First-principles data

formula	symmetry	system	method	remark	result
SrCdF₄	I4₁/a, tetragonal	-	DFT (r2SCAN)	-	E_above_hull 22 meV atom⁻¹; energy of cohesion 4.41 eV per atom; density 5.25 g/cc
Cu3Au-type Pt₃Zn	-	-	DFT (r2SCAN)	-	unscreened free-carrier plasma energy ħω_p 6.59 eV; localised surface plasmon Q factor (−ε1/ε2) for 633 nm light 0.21; solar absorptance of an opaque sample 31 %; luminous transmittance of a 10 nm thick film 15 %; average interband contribution to Im(ε) in the 800–2500 nm range 34
Cr₄TiTe₈	P3̄m1, trigonal	-	r2SCAN+rVV10	-	PDOS(EF) of chromium 3d orbitals per eV per atom of Cr 0.14; PDOS(EF) of titanium 3d orbitals per eV per atom of Ti 0.62; PDOS(EF) of tellurium 5s orbitals per eV per atom of Te 0.007; PDOS(EF) of tellurium 5p orbitals per eV per atom of Te 0.17
C₁₀H₁₆Cl₄N₆Pd	P1̄, triclinic	-	r2SCAN + SOC	-	hole-band spin splitting 0.00 meV; k-linear spin-splitting coefficient of the valence band 0.00 eV Å; conduction-band spin splitting 0.00 meV; k-linear conduction-band spin-splitting coefficient 0.00 eV Å
Ag2Te	P212121	holes	r2SCAN + SOC	The undoped crystal's own electrons and holes change the coefficient by 10 μV/K or more up to 10²⁰ per cm³ at 300 K, up to 10²⁰ at 600 K and up to 10²⁰ at 900 K, and the second set's often at heavier doping and lower temperature too. Those values, of which some even have their sign reversed, hang on the overlap, and on giving electrons and holes the same relaxation time. r2SCAN can close a real gap. HSE06 gives these bands no gap	highest power factor normalised by the relaxation time at 900 K with a Seebeck coefficient of magnitude no less than 100 microvolts per K 26 ×10¹⁰ W/(m K² s)
MgHgTe₂	P3m1, trigonal	-	r2SCAN+rVV10	-	electron density-of-states effective mass 0.078 m_e; CB effective density of states at 300 K 5.5e+17 cm^-3; energy distance from the lowest conduction band to the next 1.96 eV; hole effective mass 0.74 m_e; valence-band density-of-states effective mass 1.3 m_e; effective density of states in the valence band at 300 K 3.8e+19 cm^-3
Cs₂UO₄	I4/mmm, tetragonal	T = 600 K	DFT (r2SCAN)	-	50% thermal conductivity accumulation frequency 59 1/cm; 90% thermal conductivity accumulation frequency 464 1/cm
Rb2Ti(BO3)2	R-3m	-	DFT (r2SCAN)	-	computed energy band gap 2.3 eV
ThAu2In	Fm-3m	-	DFT (r2SCAN)	-	interband part of Im ε(ω) at a photon energy of 0.5 eV 52; interband part of Im ε(ω) at a photon energy of 0.75 eV 47; interband part of Im ε(ω) at a photon energy of 1 eV 49; interband part of Im ε(ω) at a photon energy of 1.25 eV 24; interband part of Im ε(ω) at a photon energy of 1.5 eV 15; interband part of Im ε(ω) at a photon energy of 2 eV 7.0
Mg₃ZnAl	C2/m, monoclinic	-	DFT (r2SCAN)	-	Al NQCC (absolute value) 1.36 MHz; highest ν_NQR(Al) 0.366 MHz
Y5PdSb2	Pnma	-	r2SCAN+rVV10	-	electronic density of states at the Fermi level N(EF) 0.55 per eV per atom
W₂NCl₉	P2₁/c, monoclinic	-	r2SCAN+rVV10	-	5d-projected electron count per W site in the occupied bands 3.6; DOS-weighted average of E − E_VBM over occupied W 5d states -3.55 eV; 2p-projected electron count per N site in the occupied bands 3.7; DOS-weighted average of E − E_VBM over occupied N 2p states -2.94 eV; 3p-projected electron count per Cl site in the occupied bands 5.2; DOS-weighted average of E − E_VBM over occupied Cl 3p states -1.83 eV